DFT results

LaCu2P2 (P-3m1) | r²SCAN | optical dielectric constant (real part, 633 nm): 4.6 | ε″(633 nm): 8.1
Ca2Ir4ZnSi3 (P-4m2) | r²SCAN | Vzz(Ca): 1.13 ×10²¹ V/m² | Ca-site field-gradient asymmetry parameter: 0.35 | Ca NQCC (absolute value): 1.12 MHz | highest zero-field quadrupole resonance frequency of the Ca nuclei: 0.236 MHz | Vzz(Zn): 0.64 ×10²¹ V/m² | Zn-site field-gradient asymmetry parameter: 0.00
YNiBC (P4/nmm) | r2SCAN+SOC (remark: The undoped crystal's own electrons and holes change the coefficient by 10 μV/K or more up to 10²¹ per cm³ at 300 K, up to 10²¹ at 600 K and up to 10²¹ at 900 K, and the second set's often at heavier doping and lower temperature too. Those values, of which some even have their sign reversed, hang on the overlap, and on giving electrons and holes the same relaxation time. r2SCAN can close a real gap. HSE06 gives these bands no gap) | intrinsic charge-carrier density (ni, 300 K): 2.2e+21 per cm³ | intrinsic charge-carrier density (ni, 600 K): 2.3e+21 per cm³ | intrinsic charge-carrier density (ni, 900 K): 2.4e+21 per cm³
Rh4Co2Al3Pt3 (Cmmm), m/n superlattice, m = 1, n = 1 | TASK | DOS within ~0.4 eV of EF: 0.800 states/eV per atom | degree of spin polarisation around EF: -44.99 % | maximum local spin moment: 1.970 μB